## Tl3TeO3F3 (space group R3m)
r2SCAN results
me* in the ab plane: 1.3 mₑ
electron effective mass me* along the c direction: 0.49 mₑ

## hexagonal KNbS2 (space group P6_3/mmc, no. 194), Se_S defect, in the growth that favours it most
r2SCAN with HSE06 band edges results
formation energy with the Fermi level at midgap: 0.62 eV

## monoclinic LaMnHfO5 (space group C2, no. 5)
r2SCAN+U results
theoretical band gap: 0.00 eV

## monoclinic Fe2Pd8Bi (space group C2/m, no. 12)
r2SCAN results
density of states at the Fermi level with spin-orbit coupling: 0.54 per eV per atom

## TiSi on N-terminated diamond(111)
r2SCAN with HSE06 band edges results
remark: this method failed its lab check
barrier height ΦBn: 1.76 eV
barrier height ΦBp: 3.54 eV

## orthorhombic MgZn2S3 (space group Cmc2_1, no. 36)
r2SCAN+rVV10 results
atomic volume: 20.4 Å³/atom

## ZnTa2O6 (space group P42/mnm), Ru substituting for Zn, 1 in 4
HSE06 results
energy of substitution: 2.01 eV

## CuZnVO4 (space group R3)
HSE06 results
B (HSE06): 94 GPa
modulus of rigidity from HSE06: 21 GPa
HSE06 Young's modulus: 60 GPa